Calculated properties

r2SCAN+U gives Fe9F31 (P-3m1, #164) a conventional cell volume of 526.4 Å³ and a number of atoms in the cell of 40.

r2SCAN meta-GGA gives Ba3Pt2In3 (Cmcm, #63) a conventional cell volume (32 atoms) of 987.2 Å³.